Simulation summary

Q: What does r2SCAN with HSE06 band edges give for α-FeSi$_2$ on Si(110), with segregated Be (remark: this method failed its lab check)?
A: The electron barrier is 0.48 eV and the hole barrier is 0.64 eV.

Q: What does HSE06 with spin-orbit coupling give for BiSb$_3$ [R-3m]?
A: The narrowing of HSE06's band gap by spin-orbit coupling is 0.00 eV.

Task: estimate the r2SCAN result for amorphous Al44Hf28La22Zr6 oxynitride with 43% N (remark: a learned potential made the glass).
Answer: static dielectric constant 18.038

Q: What does r2SCAN+rVV10 give for Ag$_2$AlSe$_4$Sr [I222] (remark: metallic, and in good metals electrons carry most of the heat)?
A: The bulk over shear modulus is 2.72, the longitudinal sound speed is 3.74 km/s, the transverse sound speed is 1.86 km/s, the mean sound speed is 2.09 km/s, the Debye temperature is 215 K and the minimum lattice thermal conductivity is 0.50 W/(m K).

Task: estimate the r2SCAN result for Ru$_4$TaTi$_3$ [Pmmm].
Answer: elastic constant (C11) 451 GPa, elastic constant (C12) 136 GPa, elastic constant (C13) 137 GPa, elastic constant (C22) 393 GPa, elastic constant (C23) 194 GPa and elastic constant (C33) 391 GPa

Q: What does r2SCAN + spin-orbit coupling give for BaC$_4$Mg$_3$O$_{12}$ [R32]?
A: The r2SCAN gap with the coupling is 5.49 eV.

Q: What does Boltzmann equation in r2SCAN give for Ga$_2$Se$_5$ [I4/m] (temperature: 300)?
A: The mean lattice thermal conductivity at 300 K by the Boltzmann equation in r2SCAN is 2.96 W/(m K), the lattice thermal conductivity in its worst direction at 300 K by the Boltzmann equation in r2SCAN is 2.32 W/(m K), the ratio of the best direction's lattice thermal conductivity to the worst's at 300 K by the Boltzmann equation in r2SCAN is 1.83, the mean width of the phonons, as a share of their frequency, at 300 K by the Boltzmann equation in r2SCAN is 2.91 % and the share of the lattice thermal conductivity that is tunnelling between modes at 300 K by the Boltzmann equation in r2SCAN is 4.39 %.

Q: What does r2SCAN give for Na3Cd2OsO6 [C2/m]?
A: The electrons per atom (filled shells, Cd 4d) is 9.9, the band centre from the valence band top (filled shells, Cd 4d) is -7.52 eV, the electrons per atom (filled shells, Os 5d) is 5.3, the band centre from the valence band top (filled shells, Os 5d) is -4.10 eV, the electrons per atom (filled shells, O 2p) is 5.1 and the band centre from the valence band top (filled shells, O 2p) is -3.17 eV.

Q: What does PBEsol give for AlMn$_3$V$_2$ [Cmmm] (under uniaxial strain of +0.8% in the [100] direction) (remark: doubtful; without LO-TO splitting)?
A: The top optical phonon is 423 cm-1.

Q: What does r2SCAN+U+rVV10 give for Cs3Mn2Br7 [I4/mmm]?
A: The distance to the next valence band of its spin is 0.00 eV.

Q: What does r2SCAN+rVV10 and r2SCAN give for KF·2H2O [Pmc21]?
A: The elastic constant (C11) is 39.0 GPa, the elastic constant (C12) is 22.1 GPa, the elastic constant (C13) is 18.5 GPa, the elastic constant (C22) is 33.6 GPa, the elastic constant (C23) is 23.6 GPa and the elastic constant (C33) is 36.1 GPa.

Task: estimate the WC result for La2PdCu [Amm2].
Answer: computed band gap 0.00 eV